First-principles data

r²SCAN gives tetragonal CdAg$_{2}$SiS$_{4}$ (No. 121) an E_above_hull of 14 meV/atom, an atomisation energy per atom of 3.47 eV atom⁻¹ and a density of 4.51 g/cm3.
r2SCAN with HSE06 band edges predicts that Li on Ca's site in CaSnO3 (Pnma) has a number of unpaired electrons per defect of charge +2 of 1, a number of unpaired electrons per defect of charge +1 of 0.00, a number of unpaired electrons per defect of charge 0 of 1 and a number of unpaired electrons per defect of charge -1 of 0.00.
r²SCAN gives orthorhombic CoY$_{2}$C$_{4}$ (No. 72) a D(E$_{F}$) of 0.21 per eV per atom.
r2SCAN with HSE06 band edges predicts that an erbium-on-molybdenum antisite defect in monoclinic MoErO$_{4}$Cl (No. 12) (remark: 4f levels left out) has an E(1+/0) - E$_{VBM}$ of 0.50 eV, an E$_{CBM}$ - E(1+/0) of 3.26 eV, an E(2-/3-) - E$_{VBM}$ of 2.16 eV and an E$_{CBM}$ - E(2-/3-) of 1.60 eV.
rSCAN predicts that tetragonal ZnAg$_{2}$GeTe$_{4}$ (No. 121) has a D(E) averaged from about 0.2 eV below to about 0.2 eV above E$_{F}$ of 0.062 states/eV per atom.
r2SCAN+rVV10 gives Sr2CaIn2As4 (C2/m) an E_above_hull of 60 meV/atom, an atomisation energy per atom of 3.62 eV atom⁻¹ and a density of 5.11 g/cm3.
r²SCAN predicts that orthorhombic SnCrZnSe$_{4}$ (No. 74) has a Bader volume averaged over Zn sites of 15.8 Å^3, a Bader volume averaged over Cr sites of 11.3 Å^3, a Bader volume averaged over Sn sites of 18.2 Å^3 and a Bader volume averaged over Se sites of 29.5 Å^3.
r²SCAN gives monoclinic Zn$_{2}$IrSr$_{2}$ (No. 12) a bare conduction-electron plasma energy E$_{p}$ of 2.91 eV, a lowest principal unscreened plasma frequency of 2.24 eV, a lowest-energy plasmon of 11.04 eV, a negative of the ratio of the real to the imaginary part of the permittivity at 633 nm of 0.07, a fraction of incident sunlight absorbed by an opaque specimen of 45 % and a luminous transmittance of a 10 nm thick film of 30 %.
r2SCAN+rVV10 predicts that the (01-1) surface of C28H28Cu2I2N6S2 (P-1) (ending in 2 H (out of C2H2) over 2 C (out of C2H2) and C2H2) has a mean tensile surface stress (τ$_{11}$ + τ$_{22}$)/2 of 0.1 N/m.
r²SCAN gives CoIr2 (P63mc) a density of 18.45 g/cm3, an atomisation energy per atom of 6.28 eV atom⁻¹ and a total density of states (TDOS) at E$_{F}$ of 1.13 per eV per atom.
r2SCAN+rVV10 predicts that hexagonal rhenium tetraboride (No. 194) has a bulk modulus K of 325 GPa.
OFR2 predicts that monoclinic Al$_{4}$W$_{3}$Nb (No. 6) has a cell volume per atom of 15.5 Å3/atom.
r²SCAN predicts that Ca8Ag2Bi (C2/m) has a cell volume per atom of 33.8 Å3/atom.
r2SCAN+rVV10 gives Im-3m K(100) on Fd-3m Ge(110) a minimum interfacial distance of 3.00 Å and an interface dipole (ID) of -2.49 eV.
r²SCAN predicts that MgHfRh2 (P4/mmm) has a density of states at the Fermi level with spin-orbit coupling of 0.12 per eV per atom and an E$_{coh}$ (SOC) of 5.45 eV atom⁻¹.
r²SCAN gives orthorhombic Al$_{5}$Cu$_{7}$Zr (No. 44) an interband contribution to ε$_{2}$ at 3 eV of 15 and an interband contribution to ε$_{2}$ at 5 eV of 8.6.
r²SCAN predicts that tetragonal Ga$_{2}$Ag$_{2}$Ba (No. 139) has a bare conduction-electron plasma energy E$_{p}$ of 4.39 eV, a lowest principal unscreened plasma frequency of 3.98 eV, a lowest-energy plasmon of 10.32 eV, a negative of the ratio of the real to the imaginary part of the permittivity at 633 nm of 0.58, a fraction of incident sunlight absorbed by an opaque specimen of 38 % and a luminous transmittance of a 10 nm thick film of 31 %.
r2SCAN+rVV10 predicts that cubic SnAc$_{3}$I$_{3}$ (No. 214) has a cell volume per atom of 42.5 Å3/atom.
r²SCAN predicts that tetragonal Pt$_{9}$CoHf$_{2}$ (No. 123) has a density of states at the Fermi level with spin-orbit coupling of 0.55 per eV per atom and an E$_{coh}$ (SOC) of 6.03 eV atom⁻¹.
r²SCAN predicts that Pd4Se (P-421c) (+3.6% uniaxial strain along [001]) has a lowest optical phonon frequency at Γ (imaginary shown as negative) of 66.03 1/cm.
r²SCAN predicts that the (102) surface of Fe3Se4S2 (Pm) (no spin) (remark: may be polar) has a surface energy of 1.09 J/m².
r2SCAN with HSE06 band edges predicts that a vacancy on the zirconium sublattice in tetragonal Zr$_{3}$Ba$_{4}$O$_{10}$ (No. 139) (Wyck. 4e, frac. coords 0 0 0.14, defect's lowest-energy growth limit) (remark: further charges may be stable) has a formation energy with the Fermi level at midgap of 2.40 eV.
r2SCAN+rVV10 predicts that a film of Ti$_{2}$AlN(10-10) on MgCN$_{2}$(01-12) has a minimum interfacial distance of 2.18 Å and an interface dipole (ID) of 1.16 eV.
AM05 gives ScCoBC (Pm) (Pm order with 33% unlike pairs) (remark: doubtful: it includes the strain energy of another functional's geometry) an energy relative to the Pmm2 ordering of -15.09 meV/atom.
HSE06 gives tetragonal InFeCu$_{2}$Se$_{4}$ (No. 121) a calculated minimum direct band gap of 1.22 eV.
r²SCAN predicts that Sr2Pd3Ag (P63/mmc) has a real part of the dielectric function at 633 nm of -1.2 and an imaginary part of the dielectric constant at a wavelength of 633 nm of 17.
r²SCAN predicts that the (1 1 0) surface plane of monoclinic RuMn$_{3}$Sc$_{2}$ (No. 12) (Mn-terminated, with Sc beneath and, on the other side, Sc-terminated, with Mn$_{2}$Ru beneath) has a mean E$_{surf}$ of 1.89 J/m² and an average tensile surface stress (τ$_{11}$ + τ$_{22}$)/2 of 0.7 N/m.
r²SCAN gives hexagonal SnFe$_{3}$Sc$_{2}$ (No. 194) an interband contribution to ε$_{2}$ at 0.5 eV of 40, an interband contribution to ε$_{2}$ at 0.75 eV of 47, an interband contribution to ε$_{2}$ at 1 eV of 46, an interband contribution to ε$_{2}$ at 1.25 eV of 39, an interband contribution to ε$_{2}$ at 1.5 eV of 34 and an interband contribution to ε$_{2}$ at 2 eV of 19.
r2SCAN + SOC predicts that triclinic stannic iodate (No. 2) has a magnitude of the valence-band spin splitting of 0.00 meV, a spin-splitting coefficient α$_{VB}$ of 0.00 eV Å, a SOC-induced conduction-band spin splitting of 0.00 meV and a k-linear conduction-band spin-splitting coefficient of 0.00 eV Å.
r2SCAN with HSE06 band edges predicts that a native titanium interstitial in monoclinic barium pentatitanate (No. 14) (remark: further charges may be stable) has a ZPL energy for hole capture by the +3 charge state of 3.37 eV, a structural relaxation energy after a defect of charge +3 captures a hole of 0.79 eV, an average vibrational quantum for hole capture by a center of charge +3 of 79 meV, a Huang–Rhys factor (lower bound) for hole capture in the +3 charge state of 10.0 and a luminescence peak if a centre of charge +3 captures a hole radiatively of 2.58 eV.
r2SCAN+rVV10 gives tetragonal PdRbPSe$_{4}$ (No. 140) an electric field gradient (EFG) V$_{zz}$ at rubidium nuclei of 2.42 ×10²¹ V/m², a η$_{Q}$(Rb) of 0.00, a magnitude of e²qQ/h at the Rb site of 7.83 MHz, a highest ν$_{NQR}$(Rb) of 3.91 MHz, an electric field gradient (EFG) V$_{zz}$ at phosphorus nuclei of -1.13 ×10²¹ V/m² and a η$_{Q}$(P) of 0.00.
HSE06 gives monoclinic FeGeSe (No. 14) a calculated band gap of 1.36 eV.